DFT results

Within optB86b-vdW, orthorhombic YTe₃ in Cmcm, orthorhombic is found to have a volume of 29.9 Å³/atom.
trigonal Np₂AsN₂ in P3̄m1, trigonal was studied in r²SCAN, where its reflectance (450 nm) equals 43 %, its reflectance (550 nm) equals 46 %, its reflectance (633 nm) equals 45 % and its reflectance (650 nm) equals 44 %.
Within r²SCAN shifted to the HSE06 gap, MgAgP in F-43m is found to have a direct absorption at 589 nm of 11 per μm and an efficiency of an ideal solar cell 0.5 μm thick by direct absorption of 23.3 %.
Within r²SCAN+rVV10, tetragonal Cs₃Sr₂I₂Cl₅ in I4/mmm, tetragonal is found to have an energy of formation of -2.44 eV/atom.
hexagonal VCoAs in P6̄2m, hexagonal was studied in r²SCAN, where its mean Bader charge (V) equals 1.12 e, its mean Bader charge (Co) equals -0.14 e and its mean Bader charge (As) equals -0.98 e.
A neutral vacancy on the oxygen sublattice in monoclinic SrCrO₄ (site 4e at 0.33 0.6 0.02, O-rich) was studied in r²SCAN, where its change of net moment equals 2 μB.
Within r²SCAN, orthorhombic Sc₂AgSe in Cmcm, orthorhombic is found to have a unscreened plasma energy of free electrons of 3.21 eV, a least unscreened plasma energy over polarisations of 1.89 eV, a lowest plasmon of 11.06 eV, a plasmonic quality −ε1/ε2 at 633 nm of 0.27, a sunlight absorbed by an opaque piece of 47 % and a daylight through a 10 nm film of 49 %.
monoclinic Na₂MgSiO₄ in Pc, monoclinic was studied in r²SCAN, where its gap slope with pressure equals 73.2 meV/GPa, its calculated gap slope with log volume equals -5.78 eV, its calculated least direct gap slope with log volume equals -5.93 eV and its hydrostatic bulk modulus equals 79.1 GPa.